{"formula": "rock-salt LiF(100) on an orthorhombic BaZnF4(010) substrate", "xc": "r²SCAN+rVV10 with HSE06 band edges", "valence offset (film less substrate) [eV]": -0.240, "conduction offset (film less substrate) [eV]": 4.44}
{"formula": "cubic Y2O3", "sg": "Ia-3", "case": "silicon substitutional on yttrium complexed with a silicon substitutional on yttrium", "xc": "hybrid DFT (HSE06)", "binding energy (positive if they attract) (Fermi level at mid-gap) [eV]": 0.68}
{"formula": "ZnNaAs", "sg": "P4/nmm", "case": "at 300 kelvin", "xc": "DFT (r2SCAN)", "lattice thermal conductivity within one 100 nm grain (a) [W/(m K)]": 2.6, "lattice thermal conductivity within one 100 nm grain (b) [W/(m K)]": 2.6, "lattice thermal conductivity within one 100 nm grain (c) [W/(m K)]": 1.3}
{"formula": "SnFeNa2O4", "sg": "P2/m", "xc": "r²SCAN+U", "electron mass (along b) [m_e]": 0.39, "electron mass (at 17° from c) [m_e]": 0.43, "electron mass (at 17° from the normal to the bc plane) [m_e]": 0.48}
{"formula": "Ba2Li7", "sg": "R-3m", "xc": "DFT (r2SCAN)", "interband ε2 (0.5 eV)": 100, "interband ε2 (0.75 eV)": 43, "interband ε2 (1 eV)": 22, "interband ε2 (1.25 eV)": 12, "interband ε2 (1.5 eV)": 8.0, "interband ε2 (2 eV)": 3.5}
{"formula": "Zr2MnRu", "sg": "Fm-3m", "xc": "DFT (r2SCAN)", "unscreened plasma energy of free electrons [eV]": 5.47, "lowest plasmon [eV]": 12.60, "sunlight absorbed by an opaque piece [%]": 42, "daylight through a 10 nm film [%]": 25, "mean interband ε2 from 800 to 2500 nm": 29}
{"formula": "CaMg2Sn2", "sg": "P4/nmm", "xc": "DFT (r2SCAN)", "states at the Fermi level [per eV per atom]": 0.13}
{"formula": "UCu3K2S5", "sg": "Cmcm", "case": "at 300 kelvin", "xc": "DFT (r2SCAN)", "frequency below which heat is carried in 100 nm grains (50%) [cm-1]": 50, "frequency below which heat is carried in 100 nm grains (90%) [cm-1]": 84}
{"formula": "PtGeSe3", "sg": "C2/m", "xc": "hybrid DFT (HSE06)", "calculated band gap [eV]": 1.40}
{"formula": "InGa2P3", "sg": "Pmn21", "case": "neutral Ga-on-P antisite (next to 4 Ga), 24-atom cell", "xc": "DFT (r2SCAN)", "remark": "doubtful: the moment doesn't fit the electron count, so bands are partly filled on this k-mesh", "calculated widest gap near the Fermi level [eV]": 0.546, "calculated gap between filled and empty levels [eV]": 0.000}
{"formula": "TeS", "sg": "P212121", "xc": "r²SCAN+rVV10", "electron density of states mass [m_e]": 3.0, "effective density of conduction states at 300 K [per cm³]": 1.3e+20, "distance to the next conduction band [eV]": 0.00, "hole mass [m_e]": 0.98, "hole density of states mass [m_e]": 1.8, "effective density of valence states at 300 K [per cm³]": 6e+19}
{"formula": "Hf2Nb2CN", "sg": "Cmmm", "xc": "PET-OMAD-S (machine-learned potential)", "volume [Å³/atom]": 14.6}
{"formula": "hexagonal Nb2GaC(0001) on InSe(0001) [P-6m2]", "xc": "r²SCAN+rVV10", "remark": "this method failed a lab check: work of separation", "work of separation [J/m²]": 2.10}
{"formula": "Ga4K2O7", "sg": "P-31m", "xc": "r²SCAN+rVV10", "calculated least direct gap [eV]": 3.90}
{"formula": "HgCu2Zr", "sg": "Fm-3m", "xc": "RPA@r²SCAN", "energy of formation [eV/atom]": -0.20}
{"formula": "GaZnRu2Cr", "sg": "P4/mmm", "case": "1:1 superlattice", "xc": "AM05", "density of states within about 0.4 eV of the Fermi level [states/eV per atom]": 0.611, "spin polarisation near the Fermi level [%]": 47.96, "largest spin moment on one atom [μB]": 1.578}